Computed values

At the DFT (LDA) level, trigonal ordered Hg0.5Zn0.5S0.75Se0.25 (space group P3m1) shows a cell volume of 175.8 Å³, a number of atoms in the cell of 8 and a volume per atom of 21.98 Å³.

At the DFT-PBEsol level, cubic PtAl3 (space group Pm-3n) shows a cell volume of 120.5 Å³ and a number of atoms in the cell of 8.

According to DFT (r2SCAN), rhombohedral BiHg2SbO6 (space group R-3) has a cell volume (hexagonal axes, Z = 3) of 422.1 Å³.

According to r2SCAN+rVV10, As2SeS2 (space group P21/c) has a cell volume of 490.8 Å³ and a number of formula units Z of 4.

According to SevenNet-l3i5 (machine-learned potential), trigonal V5Ta2TiC4 (space group P3m1) has a cell volume of 145.0 Å³, a number of atoms in the cell of 12 and a volume per atom of 12.08 Å³.

At the DFT (r2SCAN) level, tetragonal GaPdMg (space group I4mm) shows a cell volume of 95.11 Å³, a number of formula units Z of 2 and a volume per atom of 15.85 Å³.

At the DFT-PBEsol level, tetragonal Cu2LaGe2 (space group I4/mmm) shows a cell volume of 176.0 Å³ and a number of atoms in the cell of 10.

According to optB88-vdW, orthorhombic Ga5PAs4 (space group Imm2) has a cell volume of 469.0 Å³ and a number of formula units Z of 2.

According to r2SCAN+rVV10, monoclinic AuCu2AgDy4Sr4Te6Se6 (space group Pm) has a cell volume of 649.0 Å³ and a number of atoms in the cell of 24.

At the hybrid DFT (HSE06) level, rhombohedral In2Hf2N (space group R-3m) shows a cell volume (hexagonal axes) of 280.0 Å³ and a number of atoms in the cell of 15.

According to DFT-PBEsol, CoNi2Fe3 (space group C2/m) has a cell volume (12 atoms) of 129.2 Å³.

At the hybrid DFT (HSE06) level, cubic Ag6Mg2B (space group Fm-3m) shows a cell volume of 614.1 Å³, a number of formula units Z of 4 and a volume per atom of 17.06 Å³.